## Fd-3m Si(100) on Pa-3 RuSe2(100)
r2SCAN+rVV10 results
work per unit area to separate the interface into two free surfaces: 1.94 J m⁻²
closest atomic contact across the interface: 2.30 angstrom
dipole-induced potential shift at the interface: 0.29 eV